Computed values

## tetragonal Au2In4Sb (I4mm)
PBEsol results
volume of the conventional unit cell (Z = 2): 316.9 Å³

## orthorhombic TaVAl (Imma)
MACE-MPA-0 (machine-learned potential) results
conventional cell volume (12 atoms): 188.1 Å³

## monoclinic SnSi4 (C2)
PET-OMat-S (machine-learned potential) results
unit cell volume: 459.4 Å³
number of formula units Z: 4

## Ti9VB2Sb6 (P312)
PBEsol results
unit cell volume (18 atoms): 290.3 Å³
volume per atom: 16.13 Å³

## tetragonal ZnTe (zinc telluride) (I4/m)
PBEsol results
unit cell volume (Z = 8): 533.0 Å³
volume per atom: 33.32 Å³

## Ga3SbAs2 (Imm2)
PBE results
volume of the conventional unit cell (Z = 2): 315.2 Å³

## hexagonal ScV2N2Br (P-6m2)
PET-MAD-S 1.6 (machine-learned potential) results
volume of the unit cell: 77.24 Å³
number of formula units Z: 1

## Bi11In20WSe48 (P1)
r²SCAN+rVV10 results
unit cell volume: 2265 Å³
number of formula units Z: 1

## monoclinic TbEr2YN4 (P2/m)
r²SCAN results
cell volume: 115.1 Å³
number of atoms in the cell: 8

## Au5Al (P4/mmm)
r²SCAN results
conventional cell volume (6 atoms): 103.0 Å³
volume per atom: 17.17 Å³

## tetragonal ZrWO5 (I4mm)
PBE results
unit cell volume (14 atoms): 278.8 Å³

## monoclinic MgV2O6 (magnesium metavanadate) (C2/m)
PET-OMat-S (machine-learned potential) results
unit-cell volume (Z = 2): 250.0 Å³

## tetragonal Ge3ZrTi2O9 (P4/mmm)
r²SCAN results
cell volume V (15 atoms): 185.5 Å³

## trigonal AsP (P-3m1)
SCAN+rVV10 results
unit cell volume: 95.70 Å³
number of formula units Z: 2

## Cu2SiTe3 (Cc)
PBE results
cell volume V: 641.5 Å³
number of atoms in the cell: 24

## Ba2Ni2CuN2 (Cmce)
r²SCAN results
unit cell volume: 551.0 Å³
number of formula units Z: 4

## trigonal Cd3Zn3S4Se2 (P3m1)
PBEsol results
unit cell volume (Z = 1): 276.9 Å³

## monoclinic IrN2 (iridium dinitride) (P2_1/c)
PET-OMat-S (machine-learned potential) results
cell volume V: 112.4 Å³
number of atoms in the cell: 12

## orthorhombic GaAs (gallium monoarsenide) (Cmc2_1)
r²SCAN+D3(BJ)-ATM results
unit cell volume (Z = 4): 179.9 Å³

## trigonal Ga3Al3P5As (P3m1)
r²SCAN results
unit-cell volume: 249.6 Å³
number of formula units Z: 1

## tetragonal CaAu2O4 (I4_1/a)
HSE06 results
volume of the conventional unit cell: 364.6 Å³
number of atoms in the cell: 28

## orthorhombic CsNa8Br (Amm2)
optB86b-vdW results
volume of the unit cell (20 atoms): 800.8 Å³
volume per atom: 40.04 Å³

## orthorhombic VRhP (Pnma)
PBE results
cell volume V: 158.4 Å³
number of atoms in the cell: 12
volume per atom: 13.20 Å³

## Li2AlInSe4 (I-4)
HISS results
unit cell volume: 390.4 Å³
number of atoms in the cell: 16

## trigonal NbMo2CrN4 (P-3m1)
LDA results
cell volume V (Z = 1): 75.35 Å³

## triclinic Mn3Cr3V2O16 (P1)
r²SCAN+U results
conventional cell volume (24 atoms): 251.5 Å³

## B1 columbium carbide
r²SCAN results
volume of the unit cell (8 atoms): 90.01 Å³

## tetragonal Au3Mg4 (I4/mmm)
r²SCAN results
unit-cell volume: 251.0 Å³
number of atoms in the cell: 14

## tetragonal HfAu (P4/nmm)
PBEsol results
volume of the unit cell (4 atoms): 75.36 Å³
volume per atom: 18.84 Å³

## hexagonal CsVI3 (P6_3/mmc)
PBEsol results
unit-cell volume (Z = 2): 376.5 Å³
volume per atom: 37.65 Å³

## tetragonal Ca5AsS4 (I4/m)
r²SCAN+rVV10 results
cell volume: 472.6 Å³
number of atoms in the cell: 20

## orthorhombic RbTaTe3 (C222_1)
r²SCAN results
volume of the conventional unit cell (Z = 4): 709.4 Å³